With r2SCAN, we obtain for RhGa13In2O24(110) (P-1) a surface ionization energy of 5.74 eV.

Calculations on CuPt-ordered InAs0.5Sb0.5 (external pressure of 4 GPa) with r2SCAN yield a cell volume per atom of 29.7 Å3/atom.

Calculations on the Co_i defect in N57.14Si42.86 glass with HSE06 (remark: this method failed its lab check in oxides; a learned potential made the glass) yield a standard deviation over sites of the +2/+1 transition level above the valence band edge of 0.38 eV and a standard deviation over sites of the +1/0 transition level above the valence band edge of 0.37 eV.

Calculations on ordered CuInTe0.5S1.5 (C2) with r2SCAN yield a static εr of 13.2.

Calculations on InCd2CuS4 (Cm) with HSE06 yield a calculated energy band gap of 1.11 eV.

With HSE06+BSE, we obtain for ordered Rb0.5Li0.5Cl (P4/nmm) (uniaxial strain ε = +0.8% along [001]) a lowest direct exciton binding energy of 0.886 eV, an energy of the first bright exciton of 5.530 eV and a refractive index at λ = 589 nm from the Bethe–Salpeter equation of 1.744.

Calculations on Y4C12P3 (P-3m1) (spin-orbit: if heavy) with r2SCAN yield a phonon-limited electrical resistivity at 300 K in the lowest-resistivity direction of 18.51 μΩ cm, a resistivity anisotropy ρ_max/ρ_min of 3.97, a Ziman resistivity ρe-ph at T = 77 K (r²SCAN plus SOC correction, if any) of 3.13 μΩ cm, a d ln ρe-ph/dT at T = 300 K (r2SCAN, SOC-corrected where applicable) of 0.423 % per K, an electron Drude lifetime τD at T = 300 K from r2SCAN, with spin–orbit correction if any of 15.3 fs and a plasma frequency (r2SCAN, with any SOC correction) of 3.61 eV.

With MACE-MPA-0 (machine-learned potential), we obtain for Sn3Ni2 (P-3m1) (with the lattice vectors of Ni2In3) a minimum optical phonon frequency ω_min at the Γ point (imaginary modes negative) of 57.71 cm⁻¹.

Calculations on Na3ErCl6 (P21/c) with r2SCAN+rVV10 and r2SCAN yield a wavenumber of the most intense Raman band of 281 cm⁻¹, a percentage contribution of the strongest mode to the total integrated Raman intensity of 17, a scattering efficiency of the strongest Raman line of 18 ×10⁻⁹ per cm per sr, a spectrally integrated Raman efficiency (all bands) of 110 ×10⁻⁹ per cm per sr and a directionally averaged high-frequency permittivity of 2.69.

With r2SCAN+U, we obtain for La3Ti3O8Se2 (P21/m) a shear modulus of 49.6 GPa, a Young modulus of 129 GPa, a Poisson's ratio ν of 0.30, a calculated density of 5.50 g/cm3, a bulk modulus −V(∂P/∂V) of 106 GPa and an A^U of 0.30.

Calculations on YCo5 on top of ZnO(0001) with r2SCAN with HSE06 band edges (remark: this method failed its lab check) yield an electron injection barrier of -0.08 eV and a hole injection barrier of 2.58 eV.

Calculations on SrHfSi2O7 (C2) with r2SCAN yield an upper-bound estimate of the polarization reversal barrier Eb of 666 meV atom⁻¹, an intrinsic coercive field Ec (upper bound) of 176 MV/cm and an E_nonpolar − E_polar of 666 meV atom⁻¹.